Calculated properties

[DFT-r2SCAN] Ba4Pt3Au [Pmm2]: G = 17.2 GPa, E-modulus = 45.6 GPa, Poisson's ratio ν = 0.33, theoretical density = 9.05 g/cc, bulk modulus −V(∂P/∂V) = 43.9 GPa, universal elastic anisotropy index = 0.21